Calculated properties

compound & symmetry & case & functional & result \\
\hline
BaZnOSe & Cmcm & at 300 K & r2SCAN & median phonon group velocity (heat-carrying modes, minimum-κ direction) 1.8 km s⁻¹; median τ of heat-carrying phonons along the direction of lowest κ 9.9 ps \\
BaCrAsO$_{6}$ & P312 & temperature: 600 K & r2SCAN+U & median phonon group velocity (heat-carrying modes, minimum-κ direction) 2.3 km s⁻¹; median τ of heat-carrying phonons along the direction of lowest κ 5.9 ps \\
BaCuInSe3 & Cmcm & at 300 K & r2SCAN+rVV10 & median speed of heat-carrying phonons along the highest-κ direction 1.5 km s⁻¹; median lifetime of heat-carrying phonons along the direction of highest thermal conductivity 3.8 ps \\
Sr2Cu3O5 & Cmmm & at 600 K & r2SCAN & median speed of heat-carrying phonons along the highest-κ direction 2.6 km s⁻¹; median lifetime of heat-carrying phonons along the direction of highest thermal conductivity 2.0 ps \\
CaMnTeO6 & P312 & at 300 K & r2SCAN+U & median speed of heat-carrying phonons along the highest-κ direction 2.9 km s⁻¹; median lifetime of heat-carrying phonons along the direction of highest thermal conductivity 13 ps \\
LiCuO$_{2}$ & C2/m & temperature: 300 K & r2SCAN & median speed of heat-carrying phonons along the highest-κ direction 5.0 km s⁻¹; median lifetime of heat-carrying phonons along the direction of highest thermal conductivity 2.9 ps \\
BaCa(CO3)2 & P21/m & at 300 K & r2SCAN & median phonon group velocity (heat-carrying modes) 2.4 km s⁻¹; κ-weighted median phonon relaxation time 4.0 ps \\
LaInTe$_{2}$ & Amm2 & temperature: 300 K & r2SCAN+rVV10 & median phonon group velocity (heat-carrying modes, minimum-κ direction) 1.3 km s⁻¹; median τ of heat-carrying phonons along the direction of lowest κ 6.7 ps \\